DFT results

When CaPd3S4 [Pm-3n, #223] is calculated with r2SCAN, the sunlight absorbed by an opaque piece is 58 %, the daylight through a 10 nm film is 32 % and the mean interband ε2 from 800 to 2500 nm is 10. We ran r2SCAN+rVV10 on BaSrCu2Sb2 [P-3m1, #164] and found that its sunlight absorbed by an opaque piece is 58 %, its daylight through a 10 nm film is 22 %, its width of hyperbolic range is 0.00 eV and its mean interband ε2 from 800 to 2500 nm is 1.0. We ran r2SCAN+rVV10 on Ca2BiSb [R3m, #160] and found that its sunlight absorbed by an opaque piece is 64 %, its daylight through a 10 nm film is 31 %, its width of hyperbolic range is 0.00 eV and its mean interband ε2 from 800 to 2500 nm is 3.2. We ran r2SCAN+rVV10 on CaEuTe2 [R-3m] and found that its sunlight absorbed by an opaque piece is 78 %, its daylight through a 10 nm film is 81 %, its width of hyperbolic range is 0.00 eV and its mean interband ε2 from 800 to 2500 nm is 2.1. We ran r2SCAN on WC-type HfS [P-6m2] and found that its sunlight absorbed by an opaque piece is 53 %, its daylight through a 10 nm film is 23 %, its width of hyperbolic range is 0.00 eV and its mean interband ε2 from 800 to 2500 nm is 14.